At the GAM level, a (100) slab of AgIn₂AsSe₂ (space group No. 119) (6.4 Å film) shows a surface energy of 0.4 J/m².